Computed values

Calculations on TaWO5 [C2/c] with r2SCAN+U yield an absolute value of the spin moment μ_S at the W site (SOC included) of 0.40 Bohr magnetons.

Calculations on SrLaCu₂AmO₆ [I4mm, tetragonal] with r²SCAN yield an absolute value of the spin moment μ_S at the Cu site (SOC included) of 0.44 Bohr magnetons and an absolute value of the spin moment μ_S at the Am site (SOC included) of 5.18 Bohr magnetons.